First-principles data

We ran PBE on NaGd₂CuS₄ (space group No. 160) and found that its volume of the unit cell (hexagonal axes, Z = 3) is 533.8 Å³. When Ga₃As₂N (space group No. 36) is calculated with PBEsol, the volume of the unit cell (Z = 4) is 433.2 Å³. We ran PET-MAD-S 1.6 (machine-learned potential) on Mg₄CdTe₅ (space group No. 160) and found that its unit cell volume (hexagonal axes) is 1021 Å³, its number of formula units Z is 3 and its volume per atom is 34.02 Å³. When HfWO5 (space group Pmm2) is calculated with PET-OMat-S (machine-learned potential), the cell volume is 188.3 Å³, the number of formula units Z is 2 and the volume per atom is 13.45 Å³. We ran r2SCAN on LaInO₃ (space group No. 161) and found that its unit cell volume (hexagonal axes, Z = 6) is 428.7 Å³. When AlB2-type LuB₂ (space group No. 191) is calculated with r2SCAN, the unit cell volume is 33.56 Å³ and the number of formula units Z is 1. We ran r2SCAN on RhB₃S₃ (space group No. 8) and found that its volume of the conventional unit cell (Z = 2) is 170.2 Å³. When AlTiN₂ (space group No. 129) is calculated with r2SCAN+rVV10, the volume of the unit cell is 71.12 Å³, the number of atoms in the cell is 8 and the volume per atom is 8.890 Å³. When PtAg₂Cu₃ (space group No. 47) is calculated with EAM (force field), the unit cell volume is 84.96 Å³ and the number of atoms in the cell is 6. When Si is calculated with LDA, the cell volume V is 156.5 Å³, the number of atoms in the cell is 8 and the volume per atom is 19.57 Å³. We ran SevenNet-l3i5 (machine-learned potential) on TiW₂C₂ (space group No. 71) and found that its unit cell volume is 117.4 Å³ and its number of atoms in the cell is 10. When C₁₁H₁₄BCoF₄ (space group No. 9) is calculated with r2SCAN+rVV10, the unit-cell volume is 1123 Å³ and the number of formula units Z is 4.